With r2SCAN+rVV10, we obtain for BaAg₂SnSe₂S₂ (C2, #5) a bulk modulus B_0 of 39 GPa.